Calculated properties

| formula | space group | case | functional | result |
|---|---|---|---|---|
| GeSiTe3 | P-31m | at a temperature of 300 K | r²SCAN+rVV10 | third-order anharmonic force in classically sampled thermal configurations as a percent of the harmonic force 20; percentage share of four-phonon interactions in the scattering of heat-conducting phonons 7; Wigner coherence term as a percentage of total κL 5 |
| CuSr2BaF8 | P-1 | at a temperature of 300 K | r2SCAN | third-order anharmonic force in classically sampled thermal configurations as a percent of the harmonic force 22; percentage share of four-phonon interactions in the scattering of heat-conducting phonons 13; Wigner coherence term as a percentage of total κL 24 |
| Nb2CrBa3O9 | P-3m1 | at a temperature of 600 K | r²SCAN+U | third-order anharmonic force in classically sampled thermal configurations as a percent of the harmonic force 20; percentage share of four-phonon interactions in the scattering of heat-conducting phonons 7; Wigner coherence term as a percentage of total κL 13 |
| Mn2Ba2O5 | Pbam | at a temperature of 600 K | r²SCAN+U | third-order anharmonic force in classically sampled thermal configurations as a percent of the harmonic force 22; percentage share of four-phonon interactions in the scattering of heat-conducting phonons 7; Wigner coherence term as a percentage of total κL 14 |
| AuY3O6 | P-1 | at a temperature of 600 K | r2SCAN | third-order anharmonic force in classically sampled thermal configurations as a percent of the harmonic force 20; percentage share of four-phonon interactions in the scattering of heat-conducting phonons 10; Wigner coherence term as a percentage of total κL 11 |
| TiHf3Ba4O12 | Amm2 | at a temperature of 300 K | r2SCAN | third-order anharmonic force in classically sampled thermal configurations as a percent of the harmonic force 14; percentage share of four-phonon interactions in the scattering of heat-conducting phonons 10 |
| Li2MnO2 | P-3m1 | at 300 K | r²SCAN+U | third-order anharmonic force in classically sampled thermal configurations as a percent of the harmonic force 18; percentage share of four-phonon interactions in the scattering of heat-conducting phonons 10; Wigner coherence term as a percentage of total κL 6 |
| alpha-zinc pyrovanadate | - | at a temperature of 300 K | r2SCAN | third-order anharmonic force in classically sampled thermal configurations as a percent of the harmonic force 16; percentage share of four-phonon interactions in the scattering of heat-conducting phonons 28; Wigner coherence term as a percentage of total κL 24 |
| AgZnPO4 (silver zinc phosphate) | P21/c | at a temperature of 300 K | r2SCAN | third-order anharmonic force in classically sampled thermal configurations as a percent of the harmonic force 15 |
| SnFeMnTa | F-43m | at a temperature of 600 K | r2SCAN | third-order anharmonic force in classically sampled thermal configurations as a percent of the harmonic force 19; percentage share of four-phonon interactions in the scattering of heat-conducting phonons 7; Wigner coherence term as a percentage of total κL 3 |
| VPd2 | Immm | at 600 K | r2SCAN | third-order anharmonic force in classically sampled thermal configurations as a percent of the harmonic force 23; percentage share of four-phonon interactions in the scattering of heat-conducting phonons 14; Wigner coherence term as a percentage of total κL 2 |
| VTi7N8 | Fm-3m | at a temperature of 600 K | r2SCAN | third-order anharmonic force in classically sampled thermal configurations as a percent of the harmonic force 18; percentage share of four-phonon interactions in the scattering of heat-conducting phonons 34 |
| Ba5B4O10F2 | C2/c | at a temperature of 300 K | r2SCAN | third-order anharmonic force in classically sampled thermal configurations as a percent of the harmonic force 15 |
| Sr2SiO4 (strontium orthosilicate) | Fddd | at a temperature of 600 K | r2SCAN | third-order anharmonic force in classically sampled thermal configurations as a percent of the harmonic force 21; percentage share of four-phonon interactions in the scattering of heat-conducting phonons 13; Wigner coherence term as a percentage of total κL 18 |
| SrMnO2I | Cmcm | at 600 K | r²SCAN+U | third-order anharmonic force in classically sampled thermal configurations as a percent of the harmonic force 23; percentage share of four-phonon interactions in the scattering of heat-conducting phonons 18; Wigner coherence term as a percentage of total κL 11 |
| Mn2Pr2O3Se2 | I4/mmm | at a temperature of 300 K | r2SCAN | third-order anharmonic force in classically sampled thermal configurations as a percent of the harmonic force 17; percentage share of four-phonon interactions in the scattering of heat-conducting phonons 17; Wigner coherence term as a percentage of total κL 12 |